* Ca4CoNiO6 (C2/m): PBEsol volume of the unit cell 287.4 Å³, number of formula units Z 2, volume per atom 11.98 Å³
* Gd2CuSb4 (P-4m2): r2SCAN+rVV10 volume of the unit cell (Z = 1) 177.0 Å³
* C₆H₆INO (P2₁, monoclinic): HSE06+D3(BJ) volume of the unit cell 343.4 Å³, number of atoms in the cell 30
* Sc2TiPt5 (I4/mmm): PBE volume of the unit cell 262.2 Å³, number of atoms in the cell 16, volume per atom 16.39 Å³